formula & symmetry & method & result \\
\hline
CuPt-ordered In$_{0.5}$Ga$_{0.5}$As & - & PBE & unit cell volume (hexagonal axes) 319.9 Å³; number of atoms in the cell 12; volume per atom 26.66 Å³ \\
BST50 (BaSrTi$_{2}$O$_{6}$) & Imm2 & MACE-MPA-0 (machine-learned potential) & cell volume (20 atoms) 258.2 Å³ \\